Computed values

DFT (r2SCAN) run on LaMgPb [I4/mmm] finished: unit cell volume = 358.8 Å³, number of formula units Z = 4, volume per atom = 29.90 Å³
DFT (r2SCAN) run on La2O7Te2 [Fd-3m] finished: unit cell volume (Z = 8) = 1338 Å³